{"formula": "tetragonal spinel Cu2GeO4", "xc": "r²SCAN", "net moment per formula unit [μB]": 0.00}
{"formula": "sulphotsumoite (Bi3Te2S)", "xc": "r²SCAN+rVV10", "net moment per formula unit [μB]": 0.00}